Calculated properties

Task: estimate the r2SCAN+rVV10 result for Mo2SnPbS6 [No. 1].
Answer: unit cell volume (20 atoms) 426.4 Å³

Q: What does r2SCAN+rVV10 give for RhSr2SbO6 [No. 14]?
A: The unit cell volume is 249.4 Å³ and the number of formula units Z is 2.

Q: What does r²SCAN give for BeCdZn2S4 [R3m]?
A: The unit cell volume (hexagonal axes, 24 atoms) is 470.4 Å³.

Q: What does vdW-DF3-opt2 give for KLuW2O8 [C2/c]?
A: The unit cell volume (Z = 4) is 617.8 Å³ and the volume per atom is 12.87 Å³.

Q: What does SevenNet-l3i5 (machine-learned potential) give for K2HfH6 [P-62m]?
A: The unit cell volume (Z = 1) is 111.6 Å³ and the volume per atom is 12.40 Å³.

Task: estimate the r²SCAN result for In3AlAs4 [Pmm2].
Answer: unit cell volume 215.4 Å³ and number of formula units Z 1

Task: estimate the r²SCAN result for Nb8MnO7 [No. 123].
Answer: unit cell volume (16 atoms) 204.6 Å³ and volume per atom 12.79 Å³

Task: estimate the PET-OMAD-S+D3(BJ) (machine-learned potential) result for Ca2AsPS6 [No. 146].
Answer: unit cell volume (hexagonal axes, 30 atoms) 660.3 Å³ and volume per atom 22.01 Å³